DFT results

rhombohedral ZnGeO3(0001)/α-AlAsO4(0001) heterointerface; r²SCAN+rVV10 with HSE06 band edges; barrier height for holes going from ZnGeO3 to AlAsO4 0.589 eV; barrier height for electrons going from AlAsO4 to ZnGeO3 -1.18 eV
Ni2In-type YbH2; r2SCAN meta-GGA; ε_2 at 3 eV excluding the intraband (Drude) term 2.3; ε_2 at 5 eV excluding the intraband (Drude) term 3.2
La2Pd2Al (C2/c), (2 0 1) facet; r2SCAN meta-GGA; WF 2.86 eV
Ba2Pd4In3Sb (P-4m2); r2SCAN meta-GGA; unscreened plasma frequency 3.75 eV; √⟨v_F²⟩ 5.62 ×10⁵ m/s; bulk resistivity × electron mean free path 20.4 ×10⁻¹⁶ Ω m²; smallest intraband plasma frequency 2.20 eV; Drude plasma energy (maximum over directions) 4.33 eV; best-axis ρλ 15.3 ×10⁻¹⁶ Ω m²
Rb3LaO3 (Imma); r2SCAN meta-GGA; zz component of the La electric-field-gradient tensor in its principal axis system 26.5 ×10²¹ V/m²; asymmetry parameter η of the La EFG tensor 0.73; La quadrupolar coupling constant C_Q (absolute value) 132 MHz; highest-frequency La NQR line 26.7 MHz
SrY2In3 (P4/mmm); r2SCAN meta-GGA; ε_2 at 0.5 eV excluding the intraband (Drude) term 39; ε_2 at 0.75 eV excluding the intraband (Drude) term 44; ε_2 at 1 eV excluding the intraband (Drude) term 32; ε_2 at 1.25 eV excluding the intraband (Drude) term 31; ε_2 at 1.5 eV excluding the intraband (Drude) term 24; ε_2 at 2 eV excluding the intraband (Drude) term 20
tetragonal Ti5Si4(001) on a tetragonal BaHfN2(001) substrate; r²SCAN+rVV10 (remark: this method failed a lab check: work of separation); ideal work of separation 1.77 J/m2
Hf2TaAu (P4/mmm); r2SCAN meta-GGA; cell volume per atom 19.6 A^3/atom